First-principles data

| compound | symmetry | case | measured | method | remark | result |
|---|---|---|---|---|---|---|
| trirutile-type NiTa₂O₆ | - | Fe dopant on a Ni site, 1 in 4 | - | HSE06 hybrid DFT | doubtful | calculated largest energy gap near the Fermi level 1.892 eV |
| La₂AgF₈(010) slab | C2/m, #12 | 5.6 Å film | - | HSE06 hybrid DFT | - | calculated E_gap 0.0 eV |
| Zr₅AlSb₃ | P6₃/mcm, #193 | - | - | r2SCAN meta-GGA | - | electronic density of states at the Fermi level N(EF) 0.46 per eV per atom |
| Mg₂SeS | P4̄m2, #115 | - | - | r2SCAN meta-GGA | - | wavenumber ν̃ of the most intense IR line 321 cm^-1; IR intensity of the most intense mode 639 km/mol; combined IR intensity of all vibrational modes 1344 km/mol; frequency of the highest polar LO mode 394 cm^-1 |
| MgCuS₂(112̄0) slab | P3m1, #156 | 3.8 Å film | - | DFT-LDA | - | DOS within ~0.2 eV of EF 0.767 states/eV per atom |
| Pnma BaCO₃(100)/P3̄m1 La₂O₃(0001) heterojunction | - | - | - | r2SCAN+rVV10 with HSE06 band edges | - | valence band offset ΔEv (positive if lower in La₂O₃) -1.15 eV; conduction band offset ΔEc (positive if lower in La₂O₃) -0.16 eV |
| TiTaNiAu | P4mm, #99 | - | - | SevenNet-l3i5 (machine-learned potential) | - | G_VRH 34.87 GPa; Hill-averaged Young's modulus 98.62 GPa; stiffness matrix element C11 229.8 GPa; stiffness matrix element C12 193.3 GPa; stiffness matrix element C13 170.9 GPa; stiffness matrix element C33 205.5 GPa |
| ScGaMoO₆ | P4₂nm, #102 | - | - | r2SCAN meta-GGA | - | main component Vzz of the EFG tensor at Sc 2.09 ×10²¹ V/m²; EFG asymmetry parameter η at the Sc site 0.96; abs(CQ) for Sc 11.1 MHz; frequency of the uppermost Sc NQR line 2.14 MHz; main component Vzz of the EFG tensor at Ga 2.44 ×10²¹ V/m²; EFG asymmetry parameter η at the Ga site 0.58 |
| CeVO₄ | I4₁/amd, #141 | - | density 4.8 g/cm³ (wakefieldite, zircon type, calculated from X-ray cell, natural mineral with small Pb content) | r2SCAN+U | - | convex hull distance ΔE_hull 0.0 meV atom⁻¹; ρ 4.76 g cm⁻³ |
| Ge2SiSe4 | P21/c | - | - | r2SCAN and r2SCAN+rVV10 | - | static dielectric constant ε0 21 |
| VO₂ | Pbca, #61 | at 300 K | - | r2SCAN+U | These force constants put the top of the spectrum at 813 cm⁻¹, where frozen waves give 856, so the fit is doubtful | a-axis lattice thermal conductivity of a single 100 nm grain 8.7 W/(m·K); single-grain lattice thermal conductivity κl (b axis, 100 nm grain) 7.5 W/(m·K); phonon thermal conductivity in the c direction inside one 100 nm grain 9.3 W/(m·K) |
| ZnIn₂Se₃S | P1, #1 | - | - | r2SCAN+rVV10 and r2SCAN | signs depend on the cell's orientation | d11 0.5 pC/N; d12 -0.3 pC/N; d13 -0.3 pC/N; d14 6.7 pC/N; d15 1.5 pC/N; d16 0.3 pC/N |
| BaInGeF | P3m1, #156 | - | - | HSE06 hybrid DFT | - | volume per atom 26 Å³ per atom |
| Cs₂NiP₂S₆ | P2₁/c, #14 | - | - | r2SCAN+rVV10 | - | average self-force constant of Cs 26 N/m; average self-force constant of Ni 88 N/m; average self-force constant of P 396 N/m; average self-force constant of S 147 N/m |
| Dy₄Ir₇Ge₆ | Im3̄m, #229 | - | - | r2SCAN meta-GGA | - | electron occupation of the 4p subshell per germanium atom 2.9; EF-referenced center of mass of the occupied Ge 4p partial DOS -3.76 eV |
| LaTiTaO₆ | P3̄1c, #163 | - | - | DFT (PBEsol) | - | volume per atom 13 Å³ per atom |
| Cs₂NaGdHF₅ | P3m1, #156 | - | - | r2SCAN+U ΔSCF, scaled to measurement | - | estimated lowest 4f→5d absorption energy of Ce³⁺ 3.01 eV |
| Bi₄Sb₂SeTe₈ | Cm, #8 | nanosheet, 2 layers | - | HSE06+D3(BJ) | - | calculated lowest direct band-gap energy E_dir 0.937 eV |
| SrLaCoO₄ | Cmcm, #63 | - | - | r2SCAN+U | - | vibrational Helmholtz free energy at 50 K 57 meV atom⁻¹; vibrational Helmholtz free energy at 100 K 55 meV atom⁻¹; vibrational Helmholtz free energy at 200 K 45 meV atom⁻¹; vibrational Helmholtz free energy at 298 K 26 meV atom⁻¹; vibrational Helmholtz free energy at 600 K -68 meV atom⁻¹; vibrational Helmholtz free energy at 1000 K -251 meV atom⁻¹ |
| VZn | Cmme, #67 | - | - | r2SCAN meta-GGA | - | bulk modulus 145 GPa |
| InBiO₄ | Cmmm, #65 | -1.5% biaxial strain in the (001) plane | - | r2SCAN+D3(BJ) | - | volume per atom 13 Å³ per atom |
| Cs₂MnFeC₆N₆ | Fm3̄m, #225 | - | - | DFT-LDA | - | maximum site-projected spin moment 4.733 μB |
| ZnZrF₆ | R3̄, #148 | - | - | r2SCAN meta-GGA | - | convex hull distance ΔE_hull 15 meV atom⁻¹; atomisation energy per atom 5.04 eV atom⁻¹; ρ 3.83 g cm⁻³ |
| YPdPtAu | Pmmm, #47 | - | - | r2SCAN meta-GGA | - | reflectance at 450 nm 57 %; reflectance at 550 nm 57 %; reflectance at 633 nm 59 %; reflectance at 650 nm 59 % |
| C₇H₅BF₂O₃ | P2₁/c, #14 | - | - | r2SCAN+rVV10 | - | ΔEf -0.7 eV atom⁻¹ |
| Ti₃Ru₅Al₂ | P4/mmm, #123 | - | - | DFT (PBEsol) | - | volume per atom 14 Å³ per atom |
| Cr2TiW2N5 | P3m1 | +1% biaxial strain in the (0001) plane | - | DFT (PBEsol) | - | DOS within ~0.2 eV of EF 0.582 states/eV per atom; spin polarisation in the vicinity of the Fermi level 19.45 %; maximum site-projected spin moment 0.972 μB; E_strain 2.939 meV atom⁻¹; ⟨σ∥⟩ (tension positive) 6.326 GPa |
| CuBe₄O₅ | P4̄m2, #115 | - | - | r2SCAN+U | - | lowest optical phonon frequency 84 cm^-1 |
| Rb₂Pt₃S₄ | Fmmm, #69 | Cl dopant on a S site, in the growth that favours it most | - | r2SCAN+rVV10 with HSE06 band edges | - | defect formation enthalpy with the Fermi energy at midgap 2.65 eV |
| monoclinic HfO2 | P21/c | N on O's site next to interstitial H | - | r2SCAN meta-GGA | the host may rearrange around N_O–H_i(+6); N_O–H_i(+6) may not be converged; N_O(+5) may not be converged | pair binding energy ((N_O-Hᵢ)⁶⁺ from N_O⁵⁺ + Hᵢ⁺, positive means attraction) -0.80 eV |
| Sc2GeSe | R-3m | +3.38% shear strain between [0001] and [1-100] | - | r2SCAN meta-GGA | - | DOS within ~0.2 eV of EF 0.160 states/eV per atom; mean Fermi speed 5.545 10⁵ m/s; E_strain 4.777 meV atom⁻¹; σ_shear 2.208 GPa |
| ZnCr₂Se₄ | Fd3̄m, #227 | - | - | r2SCAN meta-GGA | - | ΔEf -0.9 eV atom⁻¹ |